Simulation summary

Ga$_{2}$AlBAs$_{4}$ in P$\bar{4}$2m
functional: r2SCAN meta-GGA
elastic constant C13: 57.01 GPa
elastic constant C33: 133.9 GPa
elastic constant C44: 69.42 GPa
Poisson's ratio (Hill average): 0.227
Vickers hardness (empirical estimate): 8.570 GPa
longitudinal speed of sound in a polycrystal: 5.741 km/s

Hf2N2S in P63/mmc
functional: GGA-PBEsol
elastic constant C13: 108.0 GPa
elastic constant C33: 284.9 GPa
elastic constant C44: 87.29 GPa
Poisson's ratio (Hill average): 0.309
longitudinal speed of sound in a polycrystal: 5.397 km/s
transverse speed of sound in a polycrystal: 2.835 km/s

NiPtBi$_{2}$ in P$\bar{3}$m1
functional: vdW-DF-C09
elastic constant C13: 84.92 GPa
elastic constant C33: 176.8 GPa
elastic constant C44: 43.80 GPa
Poisson's ratio (Hill average): 0.358
longitudinal speed of sound in a polycrystal: 3.416 km/s
transverse speed of sound in a polycrystal: 1.607 km/s

TiSi5C6 in P3m1
functional: r2SCAN meta-GGA
elastic constant C13: 77.64 GPa
elastic constant C33: 482.9 GPa
elastic constant C44: 67.56 GPa
Poisson's ratio (Hill average): 0.258
longitudinal speed of sound in a polycrystal: 10.64 km/s
transverse speed of sound in a polycrystal: 6.082 km/s